First-principles data

When Hf2GeN4 (space group I-42d) (-1.2% strain applied along the [001] axis) is calculated with r²SCAN, the mean transverse strain ε_trans is 0.277 %. We ran r²SCAN on Al2PBi (space group I-42d) (-1.5% uniaxial strain along [001]) and found that its mean transverse strain ε_trans is 0.510 %. When MoWO6 (space group P4mm) (-0.8% strain applied along the [110] axis) is calculated with r²SCAN, the mean transverse strain ε_trans is 0.205 %. We ran r²SCAN+rVV10 on Nb2MoSe4Te2 (space group P3m1) (-1% strain applied along the [1-100] axis) and found that its mean transverse strain ε_trans is 0.221 %. We ran r²SCAN on Cr8Al (space group I4/mmm) (+0.5% strain applied along the [001] axis) and found that its mean transverse strain ε_trans is -0.114 %. When hafnon (HfSiO4) (-3% strain applied along the [110] axis) is calculated with r²SCAN, the mean transverse strain ε_trans is 1.098 %. We ran r²SCAN on ZnSnSb2 (space group I-42d) (+1.6% strain applied along the [110] axis) and found that its mean transverse strain ε_trans is -0.393 %. When 3R-CuAlO2 (+2% strain applied along the [0001] axis) is calculated with HSE, the mean transverse strain ε_trans is -0.397 %.